Computed values

At the rVV10 level, CaSrN2H [P-1] (remark: doubtful: it includes the strain energy of another functional's geometry) shows a mixing energy relative to Sr2N2H and Ca2N2H in the C2/c structure of 10.79 meV atom⁻¹.